DFT results

monoclinic ZrO<sub>2</sub> [P2<sub>1</sub>/c], titanium incorporated on the zirconium sublattice next to carbon incorporated on the oxygen sublattice by HSE06 (remark: the host may rearrange around C_O–Ti_Zr(+6); C_O–Ti_Zr(+6) may not be converged; C_O(+6) may not be converged) => E<sub>b</sub> (energy released on pairing) for (C<sub>O</sub>–Ti<sub>Zr</sub>) (q = +6) from C<sub>O</sub> (q = +6) + Ti<sub>Zr</sub> (q = 0) 0.72 eV